Simulation summary

At the DFT (r2SCAN) level, YMg3Pt (P21/m) shows an elastic stiffness C11 of 99.2 GPa, an elastic stiffness C12 of 33.9 GPa, an elastic stiffness C13 of 41.3 GPa, an elastic stiffness C22 of 110 GPa, an elastic stiffness C23 of 24.8 GPa and an elastic stiffness C33 of 113 GPa.